With DFT (r2SCAN), we obtain for a single tantalum impurity atom in cubic Co7NiSi16 in Fm-3m, #225 (remark: it replaces Si; with a chemical potential of -0.25 eV for the replaced atom) a solution energy relative to the elemental solute of 0.35 eV.
With r2SCAN+rVV10, we obtain for a single magnesium impurity atom in cubic HgTe in F-43m, #216 (remark: it replaces Hg; with a chemical potential of -0.32 eV for the replaced atom) a solution energy relative to the elemental solute of -1.95 eV.